First-principles data

ZrSn₃S₇Se in No. 6 by HSE06+D3 -> mean spacing of the layers 6.128 Å